Computed values

r²SCAN gives LaP₃O₉·3H₂O (space group P6̄) a shear modulus G of 22.2 GPa, an elastic modulus of 56.9 GPa, a lateral contraction ratio ν of 0.28, a mass density of 2.97 g/cm^3, a B of 36.0 GPa and an A_U of 1.2.
As measured, Cl2Cu2O (Fddd) has a density of 4080 kg/m³. r²SCAN predicts that Cl₂Cu₂O (space group Fddd) has a shear modulus G of 13.6 GPa, an elastic modulus of 36.6 GPa, a lateral contraction ratio ν of 0.35, a mass density of 4.03 g/cm^3, a B of 30.3 GPa and an A_U of 8.0.
r²SCAN+rVV10 gives CuHg₂InSe₄ (space group Cm) a shear modulus G of 16 GPa and an elastic modulus of 44 GPa.
r²SCAN gives B2 CoHf (space group Pm3̄m) a shear modulus G of 85 GPa and an elastic modulus of 216 GPa.
r²SCAN+rVV10 gives Bi₆MnSe₁₀ (space group R3̄m) a shear modulus G of 20.8 GPa, an elastic modulus of 52.3 GPa, a lateral contraction ratio ν of 0.26, a mass density of 7.34 g/cm^3, a B of 32.9 GPa and an A_U of 1.2.
GGA-PBEsol predicts that Mg₅NdNi (space group Cmcm) has a shear modulus G of 24 GPa and an elastic modulus of 62 GPa.
r²SCAN gives Cd₂In₅Mg₅ (space group C2/m) a shear modulus G of 13 GPa and an elastic modulus of 36 GPa.
r²SCAN+rVV10 predicts that Bi₃Ca₅O (space group I4/mcm) has a shear modulus G of 19.5 GPa, an elastic modulus of 50.6 GPa, a lateral contraction ratio ν of 0.30, a mass density of 5.54 g/cm^3, a B of 41.8 GPa and an A_U of 4.7.
r²SCAN gives RuRh4 (space group R-3m) a shear modulus G of 174 GPa and an elastic modulus of 436 GPa.
r²SCAN predicts that YCu4Al8Si (space group I4/mmm) has a shear modulus G of 70.4 GPa, an elastic modulus of 174 GPa, a lateral contraction ratio ν of 0.23, a mass density of 4.30 g/cm^3, a B of 108 GPa and an A_U of 0.06.
r²SCAN+rVV10 gives F₃Y (space group Pm3̄m) a shear modulus G of 30 GPa and an elastic modulus of 80 GPa.
GGA-PBEsol gives Mg₅Pd₂Pt₄Tl (space group P4/mmm) a shear modulus G of 48 GPa and an elastic modulus of 129 GPa.
r²SCAN gives Al₃Hf₃PtSi₂ (space group P6̄2m) a shear modulus G of 57.2 GPa, an elastic modulus of 152 GPa, a lateral contraction ratio ν of 0.33, a mass density of 9.62 g/cm^3, a B of 147 GPa and an A_U of 0.70.
r²SCAN predicts that Ir₂La₄Ni (space group C2/m) has a shear modulus G of 14.6 GPa, an elastic modulus of 40.1 GPa, a lateral contraction ratio ν of 0.37, a mass density of 8.42 g/cm^3, a B of 51.3 GPa and an A_U of 0.60.
r²SCAN gives AlMg₄Pt₅ (space group P4/mmm) a shear modulus G of 64.0 GPa, an elastic modulus of 167 GPa, a lateral contraction ratio ν of 0.31, a mass density of 12 g/cm^3, a B of 146 GPa and an A_U of 0.61.
r²SCAN gives La₂MgZn (space group P4/mmm) a shear modulus G of 22.5 GPa, an elastic modulus of 56.8 GPa, a lateral contraction ratio ν of 0.26, a mass density of 5.31 g/cm^3, a B of 40.0 GPa and an A_U of 2.3.
r²SCAN gives BCNb₂ (space group Cmcm) a shear modulus G of 171 GPa, an elastic modulus of 424 GPa, a lateral contraction ratio ν of 0.24, a mass density of 7.52 g/cm^3, a B of 272 GPa and an A_U of 0.24.
r²SCAN predicts that ThCr2Si2-type Co₂LaSi₂ has a shear modulus G of 74.9 GPa, an elastic modulus of 183 GPa, a lateral contraction ratio ν of 0.22, a mass density of 6.41 g/cm^3, a B of 107 GPa and an A_U of 0.86.
r²SCAN predicts that Ga₂Ni₃PtY₂ (space group P3m1) has a shear modulus G of 43.1 GPa, an elastic modulus of 113 GPa, a lateral contraction ratio ν of 0.32, a mass density of 8.42 g/cm^3, a B of 98.3 GPa and an A_U of 0.27.
When NaHSO4·H2O (Cc) is measured, the density is 2.1 g/cm³ (monoclinic). r²SCAN gives NaHSO4·H2O (space group Cc) a shear modulus G of 13.7 GPa, an elastic modulus of 35.5 GPa, a lateral contraction ratio ν of 0.29, a mass density of 2.15 g/cm^3, a B of 27.7 GPa and an A_U of 0.90.
r²SCAN predicts that CuLaOSe (space group P4/nmm) has a shear modulus G of 33 GPa and an elastic modulus of 88 GPa.
r²SCAN gives Sc2Pt4GaGe (space group Amm2) a shear modulus G of 62.1 GPa, an elastic modulus of 166 GPa, a lateral contraction ratio ν of 0.33, a mass density of 12.7 g/cm^3, a B of 164 GPa and an A_U of 1.1.
r²SCAN+U predicts that ClFeO₃Sr₂ (space group P4/nmm) has a shear modulus G of 46.7 GPa, an elastic modulus of 116 GPa, a lateral contraction ratio ν of 0.24, a mass density of 4.70 g/cm^3, a B of 68.6 GPa and an A_U of 0.82.
r²SCAN predicts that La2Pd3CuP4 (space group P-4m2) has a shear modulus G of 47.2 GPa, an elastic modulus of 126 GPa, a lateral contraction ratio ν of 0.33, a mass density of 7.33 g/cm^3, a B of 126 GPa and an A_U of 0.18.